First-principles data

1. Ba<sub>4</sub>O<sub>8</sub>SbY (Cmmm, orthorhombic): r2SCAN computed band gap 3.63 eV